With r2SCAN+rVV10, we obtain for monoclinic VRbS2 (C2/c) a cell volume V (Z = 4) of 425.4 Å³.
With r2SCAN, we obtain for trigonal Zr2GeO6 (P-3m1) a cell volume V (9 atoms) of 93.19 Å³.
Calculations on Cs4Zn4AsP3 (Imm2) with HSE06 yield a cell volume V of 704.7 Å³ and a number of atoms in the cell of 24.
Calculations on cubic Cr3V (Fm-3m) with BLYP yield a cell volume V (16 atoms) of 196.8 Å³ and a volume per atom of 12.30 Å³.
With HSE06, we obtain for triclinic Ti2Cr2LaCa3O12 (P1) a cell volume V (20 atoms) of 222.2 Å³.
Calculations on tetragonal NiSbO4 (I41md) with r2SCAN yield a cell volume V (Z = 4) of 252.0 Å³ and a volume per atom of 10.50 Å³.
Calculations on MgHgS2 (Pmn21) with r2SCAN-L yield a cell volume V (8 atoms) of 179.5 Å³.
Calculations on Au3InSb (P2/m) with LDA yield a cell volume V of 211.7 Å³ and a number of formula units Z of 2.
Calculations on monoclinic CeO5Se (C2/c) with r2SCAN yield a cell volume V (Z = 4) of 483.3 Å³.
With PBEsol, we obtain for tetragonal ZnPt2Fe (P4/mmm) a cell volume V (4 atoms) of 54.85 Å³ and a volume per atom of 13.71 Å³.
With r2SCANh, we obtain for orthorhombic Ti6Hf16RhBiO48 (Cmmm) a cell volume V of 1715 Å³ and a number of atoms in the cell of 144.
With PET-OMat-S (machine-learned potential), we obtain for TiIrSi2 (Pmn21) a cell volume V (Z = 2) of 113.9 Å³ and a volume per atom of 14.23 Å³.